{"compound": "XeF4", "space_group": "P2_1/c, #14", "method": "r²SCAN+rVV10", "field gradient Vzz (Xe) [×10²¹ V/m²]": -255, "field gradient's asymmetry (Xe)": 0.00, "quadrupole coupling size (Xe) [MHz]": 704, "highest NQR line (Xe) [MHz]": 352}
{"compound": "Bi2AgPd8", "space_group": "C2/m, #12", "method": "r²SCAN", "plasma frequency [eV]": 3.38, "rms Fermi velocity [×10⁵ m/s]": 4.35, "resistivity times mean free path [×10⁻¹⁶ Ω m²]": 20.2, "lowest plasma frequency [eV]": 3.00, "highest plasma frequency [eV]": 3.66, "resistivity times mean free path along best axis [×10⁻¹⁶ Ω m²]": 18.0}
{"compound": "K2BiSbS4", "space_group": "P2/m", "method": "r²SCAN+rVV10", "electron mass (along b) [m_e]": 0.20, "electron mass (along a) [m_e]": 0.20, "electron mass (normal to the ab plane) [m_e]": 2.6}
{"compound": "SnSi6C", "space_group": "P3m1, #156", "system": "at p = 10 GPa", "method": "GGA-PBEsol", "remark": "without LO-TO splitting", "highest zone-center phonon frequency [cm-1]": 609}
{"compound": "ThOHCl", "space_group": "R-3m", "system": "sheet, 3 layers", "method": "MACE-MPA-0+D3(BJ) (machine-learned potential)", "cleavage energy [J/m2]": 0.39}
{"compound": "TiNb3Al12", "space_group": "Im-3m", "method": "N12-SX", "theoretical band gap [eV]": 0.00}
{"compound": "YMn2PN", "space_group": "Cmcm", "method": "GGA-PBEsol", "remark": "doubtful: it relaxed to a cell whose proportions differ from the given one's by over 8%", "formation energy [eV/atom]": -1.14}
{"compound": "WHfSi", "space_group": "Pnma, #62", "method": "r²SCAN", "formation energy [eV/atom]": -0.65}
{"compound": "NdSeF", "space_group": "P4/nmm", "method": "HSE", "electronic permittivity": 5.84, "refractive index": 2.42, "birefringence": 0.340, "reflectance below the gap": 0.172, "electronic polarisability [Å³ per formula unit]": 8.61}
{"compound": "(001) Ga5Ag13 surface", "space_group": "Pm, #6", "method": "r²SCAN", "surface energy [J/m2]": 0.89}
{"compound": "Bi2O6S", "space_group": "C2/c, #15", "system": "Cl dopant on an O site, Wyckoff position 8f (0.25, 0.47, 0.62)", "method": "r²SCAN with HSE06 band edges", "zero phonon line (hole capture at charge 0) [eV]": 3.33, "relaxation energy (hole capture at charge 0) [eV]": 1.11, "mean phonon energy (hole capture at charge 0) [meV]": 44, "lower bound on the Huang Rhys factor (hole capture at charge 0)": 25.3, "classical barrier to nonradiative capture (hole capture at charge 0) [eV]": 1.11, "emission peak if radiative (hole capture at charge 0) [eV]": 2.22}
{"compound": "RuLa3Sr", "space_group": "Cmmm, #65", "method": "r²SCAN", "quadrupole coupling size (Ru) [MHz]": 12.9, "highest NQR line (Ru) [MHz]": 3.86}
{"compound": "Ge2SSe3", "space_group": "Pmn2_1, #31", "method": "rev-vdW-DF2", "volume [Å³/atom]": 22.5}
{"compound": "(001) ZnY2O4 surface", "space_group": "C2/m, #12", "system": "top layer O, then Y, from the bulk band edges", "method": "r²SCAN", "surface ionization energy [eV]": 6.29}
{"compound": "FeSr2BaO5", "space_group": "Immm, #71", "method": "r²SCAN+U", "elastic constant (C44) [GPa]": 12.2, "elastic constant (C55) [GPa]": 59.2, "elastic constant (C66) [GPa]": 37.8}
{"compound": "Pt3Ni", "space_group": "Pmmn, #59", "method": "r²SCAN", "site moments (Ni) [μB]": 1.03}
{"compound": "ScIn3 deposited on diamond (111)", "method": "r²SCAN with HSE06 band edges", "remark": "this method failed its lab check", "electron barrier [eV]": 4.24, "hole barrier [eV]": 1.06}
{"compound": "AgLaSrS3", "space_group": "Pnma, #62", "method": "r²SCAN+rVV10", "rms displacement along one axis at 298 K (Ag) [Å]": 0.116, "rms displacement along one axis at 298 K (Sr) [Å]": 0.109, "rms displacement along one axis at 298 K (La) [Å]": 0.091, "rms displacement along one axis at 298 K (S) [Å]": 0.100}
{"compound": "AuBi5Ag6Cs12Cl36", "space_group": "C2/m, #12", "method": "HSEsol", "volume [Å³/atom]": 30.4}
{"compound": "HoRbO2", "space_group": "R-3m, #166", "system": "at T = 600 K", "method": "r²SCAN", "cubic forces at classical thermal displacements percent of harmonic": 26, "four phonon percent of heat carrying phonons scattering": 21, "tunnelling percent of conductivity": 6}
{"compound": "Fe8MnTa6TiSb8", "space_group": "F-43m, #216", "method": "r²SCAN", "density [g/cm³]": 10.47, "energy above competing phases [meV/atom]": 51, "cohesive energy [eV/atom]": 4.88, "states at Fermi level [per eV per atom]": 0.36}
{"compound": "Sc2SbS", "space_group": "R-3m, #166", "method": "r²SCAN", "bulk modulus [GPa]": 84}
{"compound": "AuPd9Mg2", "space_group": "P4/mmm, #123", "method": "r²SCAN", "elastic constant (C11) [GPa]": 188, "elastic constant (C12) [GPa]": 140, "elastic constant (C13) [GPa]": 137, "elastic constant (C33) [GPa]": 188, "elastic constant (C44) [GPa]": 69.8, "elastic constant (C66) [GPa]": 70.1}
{"compound": "Hf3Se4", "space_group": "C2/m, #12", "method": "r²SCAN", "shortest distance between two atoms [Å]": 2.644}
{"compound": "α-Al2O3", "system": "Ti dopant on an Al site", "method": "HSE", "zero phonon line (electron capture at charge +1) [eV]": 4.07, "relaxation energy (electron capture at charge +1) [eV]": 1.31, "mean phonon energy (electron capture at charge +1) [meV]": 98, "lower bound on the Huang Rhys factor (electron capture at charge +1)": 13.3, "classical barrier to nonradiative capture (electron capture at charge +1) [eV]": 1.46, "emission peak if radiative (electron capture at charge +1) [eV]": 2.76}
{"compound": "ilmenite-type NbLiO3", "system": "p-type carriers", "method": "HSE06 with spin–orbit coupling", "Seebeck coefficient at 900 K (doping 1e+18 per cm³) [μV/K]": 866, "Seebeck coefficient at 900 K (doping 1e+19 per cm³) [μV/K]": 668, "Seebeck coefficient at 900 K (doping 1e+20 per cm³) [μV/K]": 470, "Seebeck coefficient at 900 K (doping 1e+21 per cm³) [μV/K]": 273}
{"compound": "SrRh3P2", "space_group": "C2/m", "method": "r²SCAN", "nearest neighbours (Rh–P) [Å]": 2.28, "nearest neighbours (Sr–P) [Å]": 3.00}
{"compound": "MnP-type NiSi", "system": "elements: metals", "method": "r²SCAN", "energy of the cheapest swap of two unlike atoms [eV]": 2.69}
{"compound": "NbNaK2O4", "space_group": "I-4, #82", "method": "MACE-MPA-0 (machine-learned potential)", "lowest optical phonon at the zone centre (negative if imaginary) [cm⁻¹]": 90.39}
{"compound": "V3Fe", "space_group": "Pm-3n", "method": "r²SCAN", "rms displacement along one axis at 0 K (V) [Å]": 0.040, "rms displacement along one axis at 0 K (Fe) [Å]": 0.038}
{"compound": "Zr3O3N2", "space_group": "Cm, #8", "method": "r²SCAN", "mean Bader basin volume (Zr) [Å³]": 11.0, "mean Bader basin volume (O) [Å³]": 15.9, "mean Bader basin volume (N) [Å³]": 17.0}
{"compound": "Zn2Au4Ca", "space_group": "I4/mmm, #139", "method": "r²SCAN", "formation energy [eV/atom]": -0.50}